Q: What does r2SCAN give for FeV (space group Pm-3m, #221) (remark: doubtful)?
A: The net magnetic moment per formula unit is 0.80 μB.

Q: What does PBEsol give for LiFe3PdGa3Al2 (space group P4/nmm, #129) (remark: the magnetic order is undecided)?
A: The net magnetic moment per formula unit is 1.45 μB.